Calculated properties

- Pd3Rh [Pmmm]: PET-OMat-S (machine-learned potential) E − E(Pmmn) -41.87 meV per atom